H8NpY3 (Pm-3m, No. 221)
functional: r2SCAN
remark: not the ground state; doubtful: the cells may be in different spin or electronic states, so their differences needn't come from the stated change
cell volume: 141.9 Å³
number of formula units Z: 1
volume per atom: 11.82 Å³